Computed values

Fe2MnHf3 (P4/mmm, No. 123) by r²SCAN (remark: metallic, and in good metals electrons carry most of the heat) -> B/G 1.70, longitudinal wave speed c_L 4.18 km/s, transverse elastic wave velocity v_t 2.40 km/s, average sound velocity 2.67 km/s, Θ_D 315 K, κ_ph,min 0.79 W/(m·K)
Pt3Rh4 (Imm2, No. 44) by r²SCAN (remark: metallic, and in good metals electrons carry most of the heat) -> B/G 2.24, longitudinal wave speed c_L 5.13 km/s, transverse elastic wave velocity v_t 2.71 km/s, average sound velocity 3.03 km/s, Θ_D 371 K, κ_ph,min 0.99 W/(m·K)
Zn3Pt7 (C2/m, No. 12) by r²SCAN (remark: metallic, and in good metals electrons carry most of the heat) -> B/G 3.18, longitudinal wave speed c_L 4.26 km/s, transverse elastic wave velocity v_t 2.01 km/s, average sound velocity 2.26 km/s, Θ_D 274 K, κ_ph,min 0.77 W/(m·K)
Ru3SmB2 (P6/mmm, No. 191) by r²SCAN (remark: metallic, and in good metals electrons carry most of the heat) -> B/G 2.11, longitudinal wave speed c_L 6.19 km/s, transverse elastic wave velocity v_t 3.33 km/s, average sound velocity 3.72 km/s, Θ_D 468 K, κ_ph,min 1.3 W/(m·K)